First-principles data

Ca2Pt9B6 [R-3m] by DFT (r2SCAN) → ρ$_{calc}$ 12.37 g/cc, cohesive energy per atom 5.91 eV/atom, N(E$_{F}$) 0.22 per eV per atom
PbSeO3 [P21/m], sheet, 3 layers by DFT (LDA) → energy of cleavage 1.19 J/m²